DFT results

compound; symmetry; theory; remark; Pugh's ductility index (B/G); longitudinal sound velocity [km s⁻¹]; transverse sound velocity [km s⁻¹]; Debye velocity [km s⁻¹]; ΘD [K]; minimum lattice thermal conductivity κ_min [W/m·K]
Nb₅V₃S₂₀; Cm, no. 8; r²SCAN+rVV10; -; 1.33; 4.51; 2.76; 3.05; 339; 0.78
Hf3GeO8; P-43m; r2SCAN; -; 2.50; 6.30; 3.22; 3.61; 488; 1.5
NaBS₂O₈; P2/c, no. 13; r2SCAN; -; 1.98; 4.73; 2.60; 2.89; 369; 1.0
Y₃Co₂B₂N₃; I4/mmm, no. 139; r2SCAN; metallic, and in good metals electrons carry most of the heat; 1.64; 7.60; 4.41; 4.89; 638; 1.8
Ba₄Mg₃Ag; P4/mmm, no. 123; r2SCAN; metallic, and in good metals electrons carry most of the heat; 1.71; 2.92; 1.68; 1.86; 162; 0.30
CoRhPd₂As₂; P4̄m2, no. 115; r2SCAN; metallic, and in good metals electrons carry most of the heat; 3.66; 4.84; 2.17; 2.45; 298; 0.85
SrAuAs; P6̄m2, no. 187; r²SCAN+rVV10; metallic, and in good metals electrons carry most of the heat; 1.79; 3.76; 2.13; 2.37; 243; 0.53
Ba6Bi2Al12O27; R3; r2SCAN; -; 1.90; 5.65; 3.14; 3.50; 422; 1.1
BaAgGa; P2₁3, no. 198; r2SCAN; metallic, and in good metals electrons carry most of the heat; 3.14; 3.16; 1.50; 1.68; 163; 0.36
In(SH)S; Pmn2₁, no. 31; r2SCAN; -; 2.19; 4.57; 2.43; 2.72; 306; 0.75
BaNi₂Ga₃; Cmcm, no. 63; r2SCAN; metallic, and in good metals electrons carry most of the heat; 1.81; 4.67; 2.64; 2.93; 335; 0.82
C₁₂H₁₀Cl₂N₂O₄Pd; P1̄, no. 2; r²SCAN+rVV10; -; 1.99; 3.87; 2.12; 2.37; 321; 0.94